Calculated properties

When monoclinic As2 Ga1 In3 N2 [No. 8] is calculated with r2SCAN+SOC, the ΔE_f is -0.1 eV per atom.
We ran DFT (r2SCAN) on Rb3YNb2O8 [P-3m1] and found that its ΔE_f is -2.8 eV per atom.
We ran r2SCAN+rVV10 on trigonal La7BiO12 (lanthanum bismuth oxide) [No. 156] and found that its ΔE_f is -3.4 eV per atom.
When rhombohedral Ge1 I6 Sr2 [No. 166] is calculated with optB88-vdW, the ΔE_f is -1.9 eV per atom.
When forsterite (dimagnesium silicate) [No. 62] is calculated with r2SCAN+D3, the ΔE_f is -3.1 eV per atom. Experimentally, Mg2SiO4 (Pnma) has a formation enthalpy of -2178.5 kJ/mol, or -3.2255 eV/atom (forsterite, 298 K).
We ran hybrid DFT (HSE06) on orthorhombic intermetallic CaLaPdAg [No. 38] (remark: doubtful: it includes the strain energy of another functional's geometry) and found that its ΔE_f is -0.6 eV per atom.
We ran HSE06+D3 on Au2O3Se3S [P21/m] and found that its ΔE_f is -0.5 eV per atom.
When tetragonal Sb1 Te1 Y1 [No. 129] is calculated with r2SCAN+rVV10, the ΔE_f is -1.3 eV per atom.